At the HSE06 level, Hf2TiV3In2C2 (space group Fmmm) shows a unit cell volume (40 atoms) of 605.7 Å³.

According to r²SCAN, ZrTi3Rh2 (space group P4mm) has a unit cell volume (6 atoms) of 97.38 Å³.

According to MS2, Si3 Sn1 (space group P-4m2) has a unit cell volume of 93.12 Å³ and a number of formula units Z of 1.

At the r²SCAN level, F6 K2 Na1 V1 (space group Fm-3m) shows a unit cell volume of 569.6 Å³ and a number of atoms in the cell of 40.

At the r²SCAN level, Pb3 Se7 Si1 Sn1 (space group P63) shows a unit cell volume of 666.2 Å³ and a number of atoms in the cell of 24.

According to r2SCAN+rVV10, α-N (space group Pa-3) has a unit cell volume (8 atoms) of 152.1 Å³ and a volume per atom of 19.01 Å³.

At the CHGNet 0.3.0 (machine-learned potential) level, SrLaFeTiO6 (space group F-43m) shows a unit cell volume of 492.4 Å³ and a number of formula units Z of 4.

At the r²SCAN level, Al1 Ga3 La4 (space group Cm) shows a unit cell volume of 455.8 Å³ and a number of formula units Z of 2.